Crystal & Symmetry & Method & Result \\
\hline
SrRu$_2$IrGa$_4$ & R-3m & DFT-LDA & N(E) within ~0.4 eV of E$_F$ 0.532 states/eV per atom \\
Mn2CuAu3 & Cmmm & DFT (PBEsol) & N(E) within ~0.4 eV of E$_F$ 0.606 states/eV per atom; largest atomic spin magnetic moment 3.789 μ_B \\
IrMn & P4/mmm & DFT-LDA & N(E) within ~0.4 eV of E$_F$ 1.023 states/eV per atom; largest atomic spin magnetic moment 1.425 μ_B \\
ordered Hf$_{0.5}$Zr$_{1.5}$Se$_3$ & R3 & DFT (PBEsol) & N(E) within ~0.4 eV of E$_F$ 0.452 states/eV per atom; ΔE$_{mix}$ vs. R-3 Hf$_2$Se$_3$ and R-3 Zr$_2$Se$_3$ -0.019 meV atom⁻¹ \\